First-principles data

Formula, Symmetry, System, Functional, Result
L12 VRh₃, -, [111] axis strained uniaxially by +1.5%, MACE-MPA-0 (machine-learned potential), "E_strained − E_unstrained 4.101 meV atom⁻¹; uniaxial stress (+ tensile, − compressive) 6.224 GPa"
KRb₃Li₄Te₄, No. 107, -1% (001) biaxial strain, PET-MAD-S 1.6+D3(BJ) (machine-learned potential), E_strained − E_unstrained 0.679 meV atom⁻¹; mean in-plane stress (negative in compression) -0.361 GPa